| formula | symmetry | functional | result |
|---|---|---|---|
| C16H24N2NiO14S2 | P-1 | r2SCAN+rVV10 | effective density of valence states at 300 K 4.7e+20 per cm³; distance to the next valence band of its spin 0.04 eV; distance to the valence top of the other spin 0.00 eV |
| MnNb3(PO4)6 | P1 | r2SCAN+U | effective density of valence states at 300 K 4.4e+20 per cm³; distance to the next valence band of its spin 1.00 eV; distance to the valence top of the other spin 1.05 eV |
| C4H12N2O10P2V2 | P2_1/c | r2SCAN+U+rVV10 | effective density of valence states at 300 K 8.6e+20 per cm³; distance to the next valence band of its spin 0.08 eV |
| C8H9CuN5O3S | P-1 | r2SCAN+rVV10 | effective density of valence states at 300 K 9.9e+19 per cm³; distance to the next valence band of its spin 0.43 eV; distance to the valence top of the other spin 0.12 eV |